DFT results

SrCu4Ga4 [I4/m] / r2SCAN meta-GGA / interband ε2 (3 eV) 14 / interband ε2 (5 eV) 5.9
AgZn2In [Cm] / r2SCAN meta-GGA / interband ε2 (3 eV) 9.9 / interband ε2 (5 eV) 1.7
CaPdSn4 [Cmmm] / r2SCAN meta-GGA / interband ε2 (3 eV) 10 / interband ε2 (5 eV) 5.6
Ba2Ag4In3Sn [P-4m2] / r2SCAN meta-GGA / interband ε2 (0.5 eV) 85 / interband ε2 (0.75 eV) 40 / interband ε2 (1 eV) 29 / interband ε2 (1.25 eV) 30 / interband ε2 (1.5 eV) 25 / interband ε2 (2 eV) 13
Rh2FeAl [Fm-3m] / r2SCAN meta-GGA / interband ε2 (0.5 eV) 8.3 / interband ε2 (0.75 eV) 14 / interband ε2 (1 eV) 15 / interband ε2 (1.25 eV) 15 / interband ε2 (1.5 eV) 20 / interband ε2 (2 eV) 24
Zr4PtGa3 [Pmm2] / r2SCAN meta-GGA / interband ε2 (0.5 eV) 57 / interband ε2 (0.75 eV) 64 / interband ε2 (1 eV) 45 / interband ε2 (1.25 eV) 27 / interband ε2 (1.5 eV) 20 / interband ε2 (2 eV) 16
Ni2Pd [I4/mmm] / r2SCAN meta-GGA / interband ε2 (3 eV) 11 / interband ε2 (5 eV) 5.3
Sc3Ir2In [P4/mmm] / r2SCAN meta-GGA / interband ε2 (3 eV) 14 / interband ε2 (5 eV) 14